DFT results

r2SCAN gives the orthorhombic B4DyMo(211) surface [Pbam] (terminated by B4DyMo over B4DyMo, from the bulk band edges) (remark: 4f levels left out) an E_vac − E_CBM of 3.90 eV. r²SCAN+U gives trigonal BaF6InV [P3m1] a F c-axis RMS displacement at 298 K of 0.145 Å and a root mean square atomic displacement (F, ⊥ c, 298 K) of 0.145 Å.